Computed values

We ran r2SCAN and HSE06 on MgRuF6 (P-31c) and found that its static dielectric constant is 5.2.
When a (001) slab of CuBiO3 (P21/c) (12.6 Å film) is calculated with HISS, the surface ionization potential is 6.75 eV.
We ran DFT (r2SCAN) on CaPd3B (P21/m) and found that its electronic DOS at the Fermi energy is 0.23 per eV per atom.
We ran r2SCAN shifted to the HSE06 gap + spin-orbit coupling on NaAgPb2Br6 (R3) and found that its optical absorption edge at 1 μm⁻¹ (direct transitions only) is 2.96 eV, its calculated E_onset − E_g is 0.14 eV, its optical absorption edge at 10 μm⁻¹ (direct transitions only) is 3.29 eV, its direct contribution to the absorption coefficient at 589 nm is 0.00 per μm and its ideal PCE at 0.5 μm absorber thickness (direct transitions only) is 4.7 %.
When Y2Au4Ga5 (Fmmm) is calculated with DFT (r2SCAN), the Ga 4p electron count per atom (filled states) is 2.3 and the occupied Ga 4p band centre relative to E_F is -4.12 eV.
We ran DFT (r2SCAN) on Co3Pt2Ga8 (Cmmm) and found that its ρλ figure of merit along the worst transport axis is 24.8 ×10⁻¹⁶ Ω m² and its charge-current spin polarization P_j is 3 %.
When a vacant H site in LiCl·H2O (Cmcm) is calculated with r2SCAN with HSE06 band edges, the ZPL position for electron capture by a center of charge 0 is 5.14 eV, the lattice reorganization energy λ (e⁻ capture, initial q = 0) is 2.23 eV, the average phonon energy for electron capture in charge state 0 is 60 meV, the classical ΔE_b for nonradiative electron capture at charge 0 is 0.95 eV, the PL band maximum ħω_max for radiative capture of a CBM electron in charge state 0 is 2.91 eV and the emission FWHM at 300 K for electron capture in charge state 0 is 0.95 eV.
We ran r2SCAN+rVV10 on BaCu3Te3 (P63/m) and found that its 5d-projected local density of states at the Fermi level per eV per barium atom is 0.14, its 3d-projected local density of states at the Fermi level per eV per copper atom is 0.34, its 5s-projected local density of states at the Fermi level per eV per tellurium atom is 0.010 and its 5p-projected local density of states at the Fermi level per eV per tellurium atom is 0.74.
We ran DFT (r2SCAN) on NbFePt4 (C2/m) and found that its free-carrier plasma frequency is 4.50 eV, its Fermi-surface rms average of v_F is 4.70 ×10⁵ m/s, its figure of merit ρ_0λ is 12.9 ×10⁻¹⁶ Ω m², its ω_p,min is 3.90 eV, its ω_p,max is 5.48 eV and its ρλ along the most favorable axis is 9.40 ×10⁻¹⁶ Ω m².
We ran DFT-PBEsol on CsCoO2 (P4/nmm) (remark: not the ground state; doubtful: it relaxed to a cell whose proportions differ from the given one's by over 8%) and found that its bulk modulus is 38 GPa.
We ran HSE06+BSE on BSe (R-3m) and found that its E_b (lowest direct exciton) is 0.266 eV, its lowest dipole-allowed exciton energy is 3.609 eV and its BSE refractive index at 589 nm is 2.902.
We ran GAM on KNa2CuO2 (I4/mmm) and found that its heat of formation is -0.90 eV/atom.